Computed values

HSE06 predicts that Cu2V2O7 [P-1] has an electronic permittivity of 4.45, a refractive index of 2.11, a birefringence of 0.145, a reflectance below the gap of 0.127 and an electronic polarisability of 17.0 Å³ per formula unit. Experiment gives Cu2V2O7 (β, C2/c) a refractive index of 2.055 (at 589 nm).
SG4 predicts that Ga3Al4As4Sb3 [#160] (remark: doubtful: it includes the strain energy of another functional's geometry) has an energy of formation of -0.19 eV per atom.
r2SCAN predicts that Na2Ca3Si6O16 [#2] has a bulk over shear modulus of 1.84, a longitudinal sound speed of 6.78 km/s, a transverse sound speed of 3.80 km/s, a mean sound speed of 4.23 km/s, a Debye temperature of 532 K and a minimum lattice thermal conductivity of 1.4 W/(m K).
r2SCAN + SOC gives mobile holes (h⁺) in Na2PdSe2 [#36] (remark: The undoped crystal's own electrons and holes change the coefficient by 10 μV/K or more up to 10¹⁹ per cm³ at 900 K, and the second set's often at heavier doping and lower temperature too. Those values, of which some even have their sign reversed, hang on the gap, and on giving electrons and holes the same relaxation time. r2SCAN usually makes a gap too narrow. HSE06 gives these bands a gap of 1.54 eV) a Seebeck coefficient at 600 K (doping 1e+18 per cm³) of 710 μV/K, a Seebeck coefficient at 600 K (doping 1e+19 per cm³) of 520 μV/K, a Seebeck coefficient at 600 K (doping 1e+20 per cm³) of 327 μV/K and a Seebeck coefficient at 600 K (doping 1e+21 per cm³) of 166 μV/K.
r2SCAN with HSE06 band edges gives a TaB2/InAs(001) stack (remark: this method failed a lab check: a barrier's change between two contacts on one III–V crystal; this method failed a lab check: a barrier's change between two nitrides or other such compounds on Si or Ge) an electron barrier of -0.408 eV and a hole barrier of 0.657 eV.
vdW-DF-cx predicts that AuGa2 [Fm-3m] has a bulk modulus of 80 GPa.
r2SCAN+rVV10 gives AgInGeSe4 [#82] (at 600 K) a lattice thermal conductivity (a) of 1.1 W/(m K), a lattice thermal conductivity (b) of 1.1 W/(m K) and a lattice thermal conductivity (c) of 1.0 W/(m K).
r2SCAN+U gives AgNiCrF6 [#163] a bulk over shear modulus of 3.18, a longitudinal sound speed of 4.31 km/s, a transverse sound speed of 2.03 km/s, a mean sound speed of 2.28 km/s, a Debye temperature of 285 K and a minimum lattice thermal conductivity of 0.82 W/(m K).